Computed values

r2SCAN+rVV10 run on K2Li2USe4 (space group C2/m) finished: modulus of the lithium nuclear quadrupole coupling e²Qq/h = 0.028 MHz, highest-frequency Li NQR line = 0.014 MHz
r²SCAN run on BaCa2Mg2Sn2 (space group R-3m) finished: modulus of the calcium nuclear quadrupole coupling e²Qq/h = 0.494 MHz, highest-frequency Ca NQR line = 0.106 MHz, zz component of the Mg electric-field-gradient tensor in its principal axis system = 0.57 ×10²¹ V/m², EFG asymmetry parameter η at the Mg site = 0.00, modulus of the magnesium nuclear quadrupole coupling e²Qq/h = 2.72 MHz, highest-frequency Mg NQR line = 0.817 MHz
r2SCAN+rVV10 run on MnVTe3 (space group P21/m) finished: modulus of the vanadium nuclear quadrupole coupling e²Qq/h = 1.92 MHz, highest-frequency V NQR line = 0.411 MHz
r²SCAN run on rhombohedral Rb2Li2PuO6 (space group R-3m) finished: modulus of the lithium nuclear quadrupole coupling e²Qq/h = 0.405 MHz, highest-frequency Li NQR line = 0.203 MHz, zz component of the O electric-field-gradient tensor in its principal axis system = 5.64 ×10²¹ V/m², EFG asymmetry parameter η at the O site = 0.03, modulus of the oxygen nuclear quadrupole coupling e²Qq/h = 3.49 MHz, highest-frequency O NQR line = 1.05 MHz
r2SCAN+rVV10 run on monoclinic C2H5ClCuO4 (space group P21/c) finished: modulus of the chlorine nuclear quadrupole coupling e²Qq/h = 22.2 MHz, highest-frequency Cl NQR line = 11.8 MHz
r²SCAN run on tetragonal Co2Pd9Cu (space group P4/mmm) finished: modulus of the copper nuclear quadrupole coupling e²Qq/h = 1.34 MHz, highest-frequency Cu NQR line = 0.671 MHz
r²SCAN run on tetragonal MgHf2In (space group P4/mmm) finished: modulus of the hafnium nuclear quadrupole coupling e²Qq/h = 1203 MHz, highest-frequency Hf NQR line = 256 MHz, zz component of the In electric-field-gradient tensor in its principal axis system = -7.27 ×10²¹ V/m², EFG asymmetry parameter η at the In site = 0.00, modulus of the indium nuclear quadrupole coupling e²Qq/h = 136 MHz, highest-frequency In NQR line = 22.6 MHz
r²SCAN run on orthorhombic V3GeN (space group Cmcm) finished: modulus of the nitrogen nuclear quadrupole coupling e²Qq/h = 0.596 MHz, highest-frequency N NQR line = 0.528 MHz
r²SCAN run on tetragonal MnAuZn2 (space group I4/mmm) finished: modulus of the zinc nuclear quadrupole coupling e²Qq/h = 0.600 MHz, highest-frequency Zn NQR line = 0.180 MHz
r²SCAN run on BaPdSn2Ge (space group I4mm) finished: modulus of the palladium nuclear quadrupole coupling e²Qq/h = 42.2 MHz, highest-frequency Pd NQR line = 12.7 MHz, zz component of the Sn electric-field-gradient tensor in its principal axis system = 17.4 ×10²¹ V/m², EFG asymmetry parameter η at the Sn site = 0.43, zz component of the Ge electric-field-gradient tensor in its principal axis system = -6.13 ×10²¹ V/m², EFG asymmetry parameter η at the Ge site = 0.00
r2SCAN+rVV10 run on triclinic C10H12Br4Cl2CuN2O (space group P-1) finished: modulus of the oxygen nuclear quadrupole coupling e²Qq/h = 8.79 MHz, highest-frequency O NQR line = 2.40 MHz
r²SCAN run on hexagonal ordered In0.25Ga0.75 (space group P63/mmc) finished: modulus of the gallium nuclear quadrupole coupling e²Qq/h = 4.20 MHz, highest-frequency Ga NQR line = 2.17 MHz